Simulation summary

Task: estimate the vdW-DF-cx result for BaMn2As2 (space group I4/mmm).
Answer: cell volume 212.5 Å³ and number of atoms in the cell 10

Task: estimate the rigid-ion Morse (force field) result for ZnO.
Answer: unit cell volume (Z = 2) 46.52 Å³

Q: What does r2SCAN+U give for Li2MnFeO4 (space group Imma)?
A: The volume of the conventional unit cell is 292.8 Å³, the number of atoms in the cell is 32 and the volume per atom is 9.150 Å³.

Task: estimate the MACE-MPA-0 (machine-learned potential) result for Ga6AlN3As4 (space group Imm2).
Answer: unit-cell volume 501.4 Å³ and number of atoms in the cell 28

Q: What does DFT (r2SCAN) give for MnFeB2 (space group Pmc2_1)?
A: The cell volume is 66.48 Å³ and the number of formula units Z is 2.

Q: What does DFT (r2SCAN) give for CrMn2GeN (space group P-4m2)?
A: The cell volume is 63.95 Å³ and the number of formula units Z is 1.

Task: estimate the PBEsol+D3(BJ) result for BaCa2Sb2 (space group P-3m1).
Answer: cell volume 179.3 Å³ and number of formula units Z 1

Task: estimate the DFT-PBEsol result for A15 Nb3Ir.
Answer: unit-cell volume (8 atoms) 133.2 Å³